- Cd5Ag (P4/mmm): LDA unit-cell volume (Z = 1) 114.7 Å³, volume per atom 19.12 Å³